DFT results

Task: estimate the PBE result for Zn₂SSe (space group P6₃mc).
Answer: conventional cell volume 174.9 Å³ and number of formula units Z 2

Q: What does MACE-MPA-0 (machine-learned potential) give for Nb₃VCN₂ (space group Immm)?
A: The cell volume V is 163.3 Å³ and the number of formula units Z is 2.

Task: estimate the r²SCAN+rVV10 result for CsCa(OH)3 (space group R3).
Answer: conventional cell volume (hexagonal axes, 24 atoms) 315.6 Å³

Task: estimate the PET-MAD-S 1.6 (machine-learned potential) result for Ti₅C₂N₃ (space group C2/m).
Answer: cell volume V 196.4 Å³ and number of atoms in the cell 20

Task: estimate the r²SCAN+rVV10 result for KCuSnSe3 (space group C2/c).
Answer: volume of the conventional unit cell 2634 Å³, number of atoms in the cell 96 and volume per atom 27.44 Å³

Task: estimate the MACE-MPA-0+D3(BJ) (machine-learned potential) result for the lanthanum yttrium aluminum oxide LaYAl₂O₆ (space group R32).
Answer: unit cell volume (hexagonal axes) 317.8 Å³ and number of atoms in the cell 30

Q: What does MACE-MPA-0 (machine-learned potential) give for B1 gallium phosphide?
A: The unit cell volume is 134.6 Å³ and the number of atoms in the cell is 8.

Q: What does HSE06 give for LiCuInAlTe4 (space group I-4)?
A: The cell volume V is 481.9 Å³ and the number of formula units Z is 2.

Q: What does r²SCAN give for the lithium bismuth magnesium oxide LiBiMgO₄ (space group Imma)?
A: The unit-cell volume is 342.2 Å³, the number of atoms in the cell is 28 and the volume per atom is 12.22 Å³.

Task: estimate the HSE06 result for WIn₂PO₈ (space group Cmmm).
Answer: unit cell volume (24 atoms) 261.4 Å³

Q: What does r²SCAN give for Cs2Zr11NbTe8 (space group Cmmm)?
A: The unit cell volume (Z = 2) is 1348 Å³.

Task: estimate the MACE-MPA-0 (machine-learned potential) result for VCrP (space group P-62m).
Answer: volume of the conventional unit cell 105.8 Å³, number of atoms in the cell 9 and volume per atom 11.76 Å³

Task: estimate the r²SCAN result for Pb₇S₂Se₂Te₃ (space group P-1).
Answer: conventional cell volume (14 atoms) 432.5 Å³

Task: estimate the vdW-DF3-opt1 result for hexagonal cesium magnesium chloride (space group P6₃/mmc).
Answer: unit cell volume 268.4 Å³ and number of atoms in the cell 10

Task: estimate the SOGGA result for K₂NbBr₄I₂ (space group I4/mmm).
Answer: volume of the conventional unit cell (18 atoms) 593.4 Å³

Task: estimate the rev-vdW-DF2 result for 12R-PbI2 (space group R-3m).
Answer: cell volume (hexagonal axes) 765.5 Å³ and number of formula units Z 6

Task: estimate the r²SCAN+rVV10 result for TbInZrS5 (space group P21/c).
Answer: volume of the unit cell 671.0 Å³ and number of atoms in the cell 32

Q: What does PBEsol give for the indium gallium antimonide InGa₂Sb₃ (space group C222₁)?
A: The cell volume V is 579.1 Å³ and the number of formula units Z is 4.

Q: What does r²SCAN+U give for the silver nickel niobium oxide Ag₃NiNbO₅ (space group P-1)?
A: The unit cell volume is 545.6 Å³ and the number of atoms in the cell is 40.

Task: estimate the r²SCAN result for the aluminum silicide AlSi (space group F-43m).
Answer: unit cell volume 186.9 Å³ and number of formula units Z 4

Task: estimate the r²SCANh result for Y12Bi3PaO28 (space group C2/m).
Answer: volume of the unit cell (88 atoms) 1218 Å³

Q: What does PET-OMAD-S (machine-learned potential) give for ordered Mg₀.₂₅Cd₀.₇₅O (space group P-43m)?
A: The unit cell volume is 120.0 Å³ and the number of atoms in the cell is 8.

Task: estimate the r²SCAN result for CaAuZn (space group Pnma).
Answer: unit-cell volume (Z = 4) 253.0 Å³ and volume per atom 21.08 Å³

Q: What does MACE-MPA-0 (machine-learned potential) give for the silver gold gallium antimonide Ag₂Au₆Ga₂Sb (space group Cm)?
A: The volume of the unit cell is 411.2 Å³ and the number of atoms in the cell is 22.

Q: What does MACE-MPA-0 (machine-learned potential) give for layered Li2MnO3 (space group C2/m) (remark: not the ground state)?
A: The volume of the unit cell is 208.9 Å³ and the number of atoms in the cell is 24.

Q: What does PBE give for ZrSe3 (space group P21/m)?
A: The cell volume V is 212.4 Å³ and the number of formula units Z is 2.

Q: What does r²SCAN+SOC give for the titanium vanadium molybdenum nitride TiVMo₂N₂ (space group Imm2)?
A: The unit cell volume (12 atoms) is 137.2 Å³.

Q: What does r²SCAN+U give for the lanthanum titanium oxide La₅Ti₃O₁₂ (space group P2₁/c)?
A: The unit cell volume is 554.8 Å³, the number of atoms in the cell is 40 and the volume per atom is 13.87 Å³.

Q: What does r²SCAN give for Ra₂AgIO₆ (space group Fm-3m)?
A: The unit cell volume is 632.0 Å³ and the number of atoms in the cell is 40.

Task: estimate the r²SCAN+U result for V₃SeF₇ (space group C2/c).
Answer: unit cell volume 654.7 Å³ and number of formula units Z 4

Task: estimate the r²SCAN+D3 result for cadmium metasilicate (CdSiO₃) (space group P2₁/c).
Answer: volume of the unit cell 755.4 Å³ and number of atoms in the cell 60

Q: What does r²SCAN give for the lead silicide Pb₂Si₃ (space group C2/m)?
A: The unit-cell volume (20 atoms) is 539.9 Å³ and the volume per atom is 27.00 Å³.